{"formula": "SrCuCo2F8", "sg": "Cmmm, No. 65", "xc": "r2SCAN+U", "cell volume (Z = 2) [Å³]": 322.6, "volume per atom [Å³]": 13.44}
{"formula": "CoCrO3", "sg": "R-3", "xc": "r2SCAN+U", "unit cell volume (hexagonal axes) [Å³]": 273.3, "number of formula units Z": 6}
{"formula": "Ba2Fe2O5 (dibarium ferrite)", "sg": "Imma, No. 74", "xc": "r2SCAN+U", "unit cell volume (Z = 4) [Å³]": 529.9}
{"formula": "L21 Ni2MnIn", "xc": "DFT-r2SCAN", "volume of the unit cell [Å³]": 218.9, "number of formula units Z": 4, "volume per atom [Å³]": 13.68}
{"formula": "Ca2ZnIn2", "sg": "C2/m, No. 12", "xc": "SevenNet-l3i5 (machine-learned potential)", "unit cell volume (Z = 4) [Å³]": 545.1, "volume per atom [Å³]": 27.26}
{"formula": "Lu2Mn12P7", "sg": "P-6, No. 174", "xc": "DFT-r2SCAN", "cell volume V (Z = 1) [Å³]": 288.5}
{"formula": "Ag3Cd2BiO6", "sg": "C2/m, No. 12", "xc": "WC", "conventional cell volume [Å³]": 381.7, "number of atoms in the cell": 24, "volume per atom [Å³]": 15.91}
{"formula": "TaV2W2", "sg": "R-3m, No. 166", "xc": "DFT-r2SCAN", "unit-cell volume (hexagonal axes) [Å³]": 229.3, "number of formula units Z": 3}
{"formula": "Cd2TeSe", "sg": "P3m1", "xc": "r2SCAN+rVV10", "unit cell volume [Å³]": 125.8, "number of formula units Z": 1, "volume per atom [Å³]": 31.44}
{"formula": "Nb12Ge3Sb", "sg": "Cmmm", "xc": "DFT-r2SCAN", "unit cell volume [Å³]": 556.8, "number of atoms in the cell": 32}
{"formula": "KO4I", "sg": "F-43m, No. 216", "xc": "DFT-PBE", "volume of the unit cell [Å³]": 601.0, "number of atoms in the cell": 24}
{"formula": "Ba3HfSiSe7", "sg": "P63", "xc": "r2SCAN+rVV10", "unit cell volume [Å³]": 741.1, "number of atoms in the cell": 24}
{"formula": "CdIn3AsSe4", "sg": "R3m", "xc": "r2SCAN+rVV10", "cell volume (hexagonal axes, Z = 9) [Å³]": 2471}
{"formula": "BAl3As4", "sg": "Amm2", "xc": "GFN1-xTB (tight binding)", "unit cell volume [Å³]": 311.3, "number of atoms in the cell": 16}
{"formula": "CdZnS2", "sg": "P3m1", "xc": "DFT-PBEsol", "unit cell volume (4 atoms) [Å³]": 87.70}
{"formula": "CaZrGeO5", "sg": "C2/c, No. 15", "xc": "DFT-r2SCAN", "cell volume (32 atoms) [Å³]": 428.8}
{"formula": "Fr6H2BrCl3", "sg": "Cm, No. 8", "xc": "DFT-PBEsol", "unit-cell volume (24 atoms) [Å³]": 982.6, "volume per atom [Å³]": 40.94}
{"formula": "NaPdSb", "sg": "Cmcm, No. 63", "xc": "DFT-r2SCAN", "conventional cell volume [Å³]": 269.9, "number of formula units Z": 4, "volume per atom [Å³]": 22.49}
{"formula": "Ba4YZn5", "sg": "P4/mmm, No. 123", "xc": "DFT-r2SCAN", "unit cell volume (10 atoms) [Å³]": 310.4}
{"formula": "Hf4ZrN5", "sg": "Immm, No. 71", "xc": "PET-OMat-S (machine-learned potential)", "unit-cell volume [Å³]": 234.9, "number of formula units Z": 2}
{"formula": "LiAlSe2", "sg": "I-42d", "xc": "DFT-HSE06", "unit cell volume (16 atoms) [Å³]": 373.1}
{"formula": "Cd3SSeTe", "sg": "Cm, No. 8", "xc": "DFT-PBE", "cell volume V (Z = 2) [Å³]": 365.6}
{"formula": "PbBiSbO3S3", "sg": "P1, No. 1", "xc": "DFT-PBEsol", "unit cell volume [Å³]": 175.3, "number of atoms in the cell": 9, "volume per atom [Å³]": 19.48}
{"formula": "Zr7MoN8", "sg": "Fm-3m, No. 225", "xc": "r2SCAN+rVV10", "unit cell volume [Å³]": 751.4, "number of atoms in the cell": 64}